{"compound": "Ti4GeC3 MAX phase", "method": "r²SCAN", "rms displacement at 298 K (Ti, c) [Å]": 0.052, "rms displacement at 298 K (Ti, perpendicular to c) [Å]": 0.052, "rms displacement at 298 K (Ge, c) [Å]": 0.054, "rms displacement at 298 K (Ge, perpendicular to c) [Å]": 0.095, "rms displacement at 298 K (C, c) [Å]": 0.061, "rms displacement at 298 K (C, perpendicular to c) [Å]": 0.058}